{"formula": "ordered Ga0.25Al0.75N", "sg": "Cm", "xc": "DFT (r2SCAN)", "strongest Raman line [cm-1]": 594, "strongest Raman line percent of area": 14, "strongest Raman line efficiency [×10⁻⁹ per cm per sr]": 19, "total Raman efficiency [×10⁻⁹ per cm per sr]": 130, "mean electronic permittivity": 4.47}